Simulation summary

| Formula | Symmetry | Theory | Result |
|---|---|---|---|
| ScInN2 | R-3m | PET-OMat-S (machine-learned potential) | unit cell volume (hexagonal axes) 147.4 Å³; number of atoms in the cell 12; volume per atom 12.28 Å³ |
| orthorhombic BaHgS₂ | Pmc2₁, #26 | vdW-DF3-opt2 | volume of the conventional unit cell (Z = 4) 442.4 Å³ |
| Nd5Ge3C | P63/mcm | r2SCAN | volume of the conventional unit cell (Z = 2) 458.8 Å³ |
| monoclinic PoTeCl₂ | C2/m, #12 | rVV10 | volume of the unit cell 486.8 Å³; number of atoms in the cell 16 |
| Sc3CP | Cmcm | PET-OMAD-S (machine-learned potential) | conventional cell volume (20 atoms) 321.7 Å³ |
| Ag5PO4 | P-1 | r2SCAN+rVV10 | volume of the conventional unit cell 285.4 Å³; number of formula units Z 2 |
| monoclinic CoRu | P2/m, #10 | PBEsol | cell volume V 94.04 Å³; number of atoms in the cell 8 |
| rhombohedral Ca₃La₃CdPb | R-3m, #166 | PBE | unit cell volume (hexagonal axes) 823.4 Å³; number of formula units Z 3; volume per atom 34.31 Å³ |
| cubic rubidium astatide | Pm-3m, #221 | r2SCAN+rVV10 | unit-cell volume (2 atoms) 89.88 Å³; volume per atom 44.94 Å³ |
| orthorhombic Rb₄Mg₂SnSi | Amm2, #38 | PBEsol+D3(BJ) | volume of the unit cell 590.0 Å³; number of formula units Z 2; volume per atom 36.87 Å³ |
| tetragonal Ag₂MgSnS₄ | I-42m, #121 | r2SCAN+rVV10 | conventional cell volume 376.6 Å³; number of atoms in the cell 16 |
| tetragonal CaZnCN | P4/nmm, #129 | vdW-DF3-opt2 | unit cell volume (8 atoms) 98.09 Å³ |
| cubic AlGa₃Te₄ | Pm-3m, #221 | HSE06 | volume of the unit cell 198.9 Å³; number of formula units Z 1 |
| Cu4LiAl | C2/m | r2SCAN | conventional cell volume 144.5 Å³; number of atoms in the cell 12 |
| AlB2-type zirconium diboride | - | rev-vdW-DF2 | cell volume V (3 atoms) 30.85 Å³; volume per atom 10.28 Å³ |
| orthorhombic Zr₃AuS | Cmcm, #63 | r2SCAN+rVV10 | volume of the conventional unit cell (Z = 4) 399.6 Å³; volume per atom 19.98 Å³ |